First-principles data

compound & space group & theory & electronic density of states near the Fermi level (within about 0.2 eV) [states/eV per atom] & Fermi-surface average of v$_F$ [10⁵ m/s] & Hill shear modulus [GPa] & aggregate Young's modulus Y (VRH) [GPa] & c$_{11}$ [GPa] & c$_{12}$ [GPa] \\
\hline
Cu1 Hf1 In1 Pd1 & F$\bar{4}$3m, No. 216 & PBEsol & 0.381 & 5.135 & 43.30 & 118.6 & 174.4 & 140.9 \\